Simulation summary

Calculations on B3Al5N8 (space group Pm) with PBEsol yield a cell volume of 138.9 Å³ and a number of formula units Z of 1.

Calculations on BaMg2HgCd (space group I4mm, No. 107) with r2SCAN yield a cell volume (10 atoms) of 288.4 Å³ and a volume per atom of 28.84 Å³.

Calculations on TaWZr2S8 (space group P3m1, No. 156) with r2SCAN+D3(BJ) yield a cell volume (12 atoms) of 246.1 Å³.

With PBEsol, we obtain for Li3SrGeN2 (space group P21/m) a cell volume (14 atoms) of 180.6 Å³ and a volume per atom of 12.90 Å³.

With r2SCAN, we obtain for PdCu6Al7 (space group P2/m, No. 10) a cell volume of 183.2 Å³, a number of atoms in the cell of 14 and a volume per atom of 13.08 Å³.

With HSE06, we obtain for NiAs-type titanium monotelluride a cell volume (Z = 2) of 82.47 Å³ and a volume per atom of 20.62 Å³.

With MACE-MPA-0 (machine-learned potential), we obtain for PbCu2O2 (space group I4_1/amd, No. 141) a cell volume (Z = 4) of 308.7 Å³.

With PET-MAD-S 1.6 (machine-learned potential), we obtain for Pb4SSeTe2 (space group P2/m, No. 10) a cell volume of 252.6 Å³ and a number of formula units Z of 1.

Calculations on Cs2Pt3S4 (space group Fmmm, No. 69) with HSEsol yield a cell volume (36 atoms) of 953.6 Å³.

Calculations on cadmium diarsenide (space group P4_12_12, No. 92) with PBEsol yield a cell volume of 645.2 Å³ and a number of atoms in the cell of 24.

Calculations on LaGaSiN (space group P4/nmm) with optB88-vdW yield a cell volume (Z = 2) of 144.5 Å³.

With SevenNet-0 (machine-learned potential), we obtain for Ni2GeSi (space group Pmc21) a cell volume (8 atoms) of 103.4 Å³.

Calculations on SrLaRu2Ge2 (space group P4mm, No. 99) with LDA yield a cell volume of 127.7 Å³ and a number of atoms in the cell of 6.

Calculations on Sc5InN6 (space group P4/mmm, No. 123) with PBEsol yield a cell volume of 137.3 Å³ and a number of atoms in the cell of 12.

With r2SCAN+rVV10, we obtain for Ca6MoH12 (space group R-3) a cell volume (hexagonal axes) of 723.9 Å³, a number of formula units Z of 3 and a volume per atom of 12.70 Å³.

Calculations on AgAuSn (space group F-43m, No. 216) with PET-OMat-S (machine-learned potential) yield a cell volume of 279.0 Å³ and a number of atoms in the cell of 12.